Task: estimate the r2SCAN+rVV10 result for orthorhombic CaSnO3(010) grown on t-HfO2(001).
Answer: work of separation 1.81 J/m², shortest distance across 1.99 Å and interface dipole -1.02 eV

Task: estimate the r2SCAN+rVV10 result for monoclinic XeF4(10-2) grown on tetragonal Ba2CaWO6(112).
Answer: work of separation 2.14 J/m², shortest distance across 1.91 Å and interface dipole 2.39 eV

Task: estimate the r2SCAN+rVV10 result for trigonal TiTe2(0001) grown on cubic ScPtSb(110) (remark: this method failed a lab check: work of separation).
Answer: work of separation 0.72 J/m²

Q: What does r2SCAN+rVV10 give for orthorhombic ZrGe2(010) grown on B1 KF(100) (remark: this method failed a lab check: work of separation)?
A: The work of separation is 0.818 J/m².

Task: estimate the r2SCAN+rVV10 result for Pnma Co2Si(101) on Pnnm NiSb2(110).
Answer: work of separation 2.84 J/m², shortest distance across 2.31 Å and contact potential 0.259 eV

Task: estimate the r2SCAN+rVV10 result for P31c Si3N4(10-10) on Pnma YFeO3(001).
Answer: work of separation 4.04 J/m², shortest distance across 1.67 Å and interface dipole 3.10 eV

Task: estimate the r2SCAN+rVV10 result for cubic ZrRu(100) grown on rhombohedral KLaO2(10-14) (remark: this method failed a lab check: work of separation).
Answer: work of separation 1.24 J/m²

Task: estimate the r2SCAN+rVV10 result for cubic YSe(100) grown on cubic TaIr3(100).
Answer: work of separation 3.33 J/m², shortest distance across 2.95 Å and contact potential -1.90 eV

Q: What does r2SCAN+rVV10 give for cubic RhSi(110) grown on tetragonal BaSrTi2O6(100) [perovskite (110)] (remark: this method failed a lab check: work of separation)?
A: The work of separation is 1.43 J/m².

Task: estimate the r2SCAN+rVV10 result for rhombohedral ZnPdF6(01-12) grown on hexagonal MoS2(0001).
Answer: work of separation 0.298 J/m², shortest distance across 2.76 Å and interface dipole 2.08 eV

Task: estimate the r2SCAN+rVV10 result for orthorhombic BaPd(010) grown on rhombohedral perovskite LaCuO3(11-20).
Answer: work of separation 2.36 J/m², shortest distance across 2.05 Å and contact potential -3.85 eV

Q: What does r2SCAN+rVV10 give for cubic TaC(100) grown on cubic CuBr(110) (remark: this method failed a lab check: work of separation)?
A: The work of separation is 0.917 J/m².

Task: estimate the r2SCAN+rVV10 result for tetragonal Pr2O2Te(101) grown on monoclinic HfSe3(101).
Answer: work of separation 0.55 J/m², shortest distance across 3.04 Å and interface dipole -2.36 eV

Q: What does r2SCAN+rVV10 give for Fm-3m YH2(111) on P63/mmc InGaO3(0001) (remark: this method failed a lab check: work of separation)?
A: The work of separation is 2.11 J/m².

Q: What does r2SCAN+rVV10 give for tetragonal K2PtCl4(100) grown on monoclinic BiSe2(10-1)?
A: The work of separation is 0.33 J/m², the shortest distance across is 3.16 Å and the interface dipole is -1.36 eV.

Q: What does r2SCAN+rVV10 give for trigonal HfSe2(0001) grown on cubic PbSe(111)?
A: The work of separation is 0.23 J/m², the shortest distance across is 3.18 Å and the interface dipole is 0.79 eV.